Computed values

With DFT (r2SCAN), we obtain for CrRh7 (space group Fm-3m) a 3d-projected local density of states at the Fermi level per eV per chromium atom of 0.80 and a 4d-projected local density of states at the Fermi level per eV per rhodium atom of 0.97. With DFT (r2SCAN), we obtain for Mg₅WIr₆ (space group Immm, orthorhombic) a 5d-projected local density of states at the Fermi level per eV per tungsten atom of 0.34 and a 5d-projected local density of states at the Fermi level per eV per iridium atom of 0.33.